Computed values

Within r²SCAN, MnPr2BaS5 [I4/mcm, tetragonal] is found to have a Néel temperature excluding 4f moments of 76 K, a mean-field transition temperature TMF without 4f moments of 107 K, a θCW without 4f moments of -106 K, a bandwidth of the spin-wave dispersion of 11 meV, a maximum spin wave speed c_max of 8.6 km/s and a lowest spin-wave speed c_min of 4.9 km/s.